crystal; space group; method; result
Cl7FGe2Sn; Cm, #8; rev-vdW-DF2; unit cell volume (Z = 2) 563.1 Å³
Ca3O5Ti; I4/mcm, #140; r²SCAN+rVV10; "unit cell volume (Z = 4) 464.8 Å³; volume per atom 12.91 Å³"